Calculated properties

Ru(0001) on top of LaOCl(001) by r²SCAN+rVV10 => interface spacing 2.32 angstrom
Ir(001) on top of BaWO4(101) by r²SCAN+rVV10 => interface spacing 2.17 angstrom
TiAl(101) on top of TiO2-terminated BaTiO3(001) by r²SCAN+rVV10 => interface spacing 1.22 angstrom
Zn(0001) on Sc2O3(110) (bixbyite structure) by r²SCAN+rVV10 => interface spacing 2.28 angstrom